Simulation summary

Compound & Theory & Mode-averaged phonon linewidth normalized by frequency at 300 K with the r2SCAN meta-GGA [%] \\
\hline
sodalite-type Al6Sr4O12Te & Boltzmann equation in r2SCAN & 3.9 \\